Calculated properties

| formula | space group | method | result |
|---|---|---|---|
| Ra2TeF2 | I4/mmm | r2SCAN | cell volume (Z = 2) 292.5 Å³ |
| Ni-Pt compound NiPt | Pmmm | r2SCAN | cell volume 158.0 Å³; number of formula units Z 6; volume per atom 13.17 Å³ |
| Ca3SbBrCl2 | P4/mmm | r²SCAN+D4 | cell volume 213.5 Å³; number of formula units Z 1; volume per atom 30.51 Å³ |
| Hf-V-W compound HfVW | P4/nmm | AM05 | cell volume (6 atoms) 98.43 Å³ |
| ScNbSe4 (scandium niobium selenide) | C2/m | LC-ωPBE | cell volume 665.9 Å³; number of atoms in the cell 24 |
| InAlN2 (indium aluminum nitride) | Pmc21 | MACE-MPA-0 (machine-learned potential) | cell volume 104.2 Å³; number of formula units Z 2 |
| Fe21In2B6 | Fm-3m | PBE | cell volume (Z = 4) 1245 Å³ |
| Sr-Ag-Tl compound SrAg2Tl | Imma | r2SCAN | cell volume (Z = 4) 417.3 Å³ |
| Gd2Te5 (gadolinium telluride) | Cmcm | r²SCAN+rVV10 | cell volume 835.5 Å³; number of formula units Z 4 |
| Ca6N3ClF2 | P-3m1 | r2SCAN | cell volume (12 atoms) 197.3 Å³ |
| NbRuC (niobium ruthenium carbide) | P3m1 | PET-MAD-S 1.6 (machine-learned potential) | cell volume (Z = 1) 38.58 Å³ |
| CaAgI3 (calcium silver iodide) | C2/m | r2SCAN | cell volume (20 atoms) 782.6 Å³ |
| Cu-Ni compound Cu3Ni | I4/mmm | MEAM (force field) | cell volume (8 atoms) 92.58 Å³ |
| Ta-Ir-Pd compound Ta10IrPd | P-1 | r2SCAN | cell volume 208.0 Å³; number of formula units Z 1; volume per atom 17.33 Å³ |
| Al4NP2As | Pmm2 | r2SCAN | cell volume 143.3 Å³; number of formula units Z 1 |
| Ti3ZnN (titanium zinc nitride) | P63/mmc | PBEsol | cell volume 133.5 Å³; number of atoms in the cell 10 |
| Ni-Co compound Ni7Co | R-3m | PBEsol | cell volume (hexagonal axes) 251.8 Å³; number of formula units Z 3; volume per atom 10.49 Å³ |
| Nb5CN4 | I4/m | SevenNet-0 (machine-learned potential) | cell volume (20 atoms) 223.1 Å³ |
| Rb2PtSe2 | Immm | PBEsol | cell volume 285.2 Å³; number of atoms in the cell 10; volume per atom 28.52 Å³ |
| Sc-Ir-Pt compound Sc4Ir2Pt | R-3m | BEEF-vdW | cell volume (hexagonal axes, 21 atoms) 403.7 Å³; volume per atom 19.22 Å³ |
| ZnIn2S4 (zinc indium sulfide) | I-4 | PBEsol | cell volume 326.8 Å³; number of atoms in the cell 14 |
| Cd2Ga8Sb8TeS | Pm | PET-OMAD-S (machine-learned potential) | cell volume 572.9 Å³; number of formula units Z 1 |
| W2Ge (tungsten germanide) | P4/nmm | rev-vdW-DF2 | cell volume (6 atoms) 93.24 Å³ |
| NaMoSi2O6 | P-1 | HSE06 | cell volume (Z = 2) 224.2 Å³ |